## trigonal GeSi2 (P3m1)
BLYP results
unit cell volume (6 atoms): 137.8 Å³

## rhombohedral SnB2TiS6 (R-3)
r2SCAN results
cell volume V (hexagonal axes): 604.5 Å³
number of atoms in the cell: 30

## cubic lithium platinum antimonide (Li2PtSb) (F-43m)
LDA results
cell volume (16 atoms): 240.8 Å³
volume per atom: 15.05 Å³

## monoclinic Mn3Co3S2O4 (C2/m)
PBEsol results
unit-cell volume: 241.4 Å³
number of formula units Z: 2
volume per atom: 10.06 Å³

## TaS3 (P21/m)
vdW-DF3-opt2 results
unit cell volume (8 atoms): 143.4 Å³

## monoclinic Nb3CS3 (P2_1/m)
r2SCAN results
unit cell volume (14 atoms): 229.2 Å³
volume per atom: 16.37 Å³

## RhNiCu (Imm2)
PET-OMat-S (machine-learned potential) results
cell volume V (Z = 2): 74.36 Å³

## orthorhombic intermetallic LaMoGa (Imma)
r2SCAN results
unit cell volume: 252.5 Å³
number of formula units Z: 4